Within DFT (PBEsol), ordered Zr0.5Ti0.5Si in P21/m is found to have a shortest interatomic distance of 2.411 Å. Within DFT (PBE), ordered W0.5Mo0.5Si2 in C2/m is found to have a shortest interatomic distance of 2.602 Å.